DFT results

Task: estimate the r2SCAN+rVV10 result for wurtzite indium monophosphide (evaluated at temperature T = 600 K).
Answer: phononic part of the thermal conductivity for heat flow along the crystallographic a axis 21 W/(m K), b-axis lattice thermal conductivity 21 W/(m K) and κL along c 22 W/(m K)